Mn(BH4)2 (space group P-4n2) by r2SCAN => bulk modulus 31 GPa
Ca4Ni4Si3Ge (space group R3, no. 146), +1.5% biaxial strain in the (0001) plane by HISS => volume 19.4 Å³ per atom